Task: estimate the r2SCAN+U result for PbFe2TeO6 (space group Cmc21).
Answer: V/N 13.4 Å3/atom